DFT results

Calculations on RhLaSi₃ in I4mm, No. 107 with DFT (r2SCAN) yield a unscreened plasma energy of free electrons of 4.25 eV, a least unscreened plasma energy over polarisations of 4.00 eV, a lowest plasmon of 15.91 eV, a plasmonic quality −ε1/ε2 at 633 nm of 0.01, a sunlight absorbed by an opaque piece of 44 % and a daylight through a 10 nm film of 23 %.
With DFT (r2SCAN), we obtain for Al₄Ir₂NiLa in R3̄m, No. 166 a unscreened plasma energy of free electrons of 4.18 eV, a least unscreened plasma energy over polarisations of 2.57 eV, a lowest plasmon of 16.09 eV, a plasmonic quality −ε1/ε2 at 633 nm of 0.22, a sunlight absorbed by an opaque piece of 41 % and a daylight through a 10 nm film of 30 %.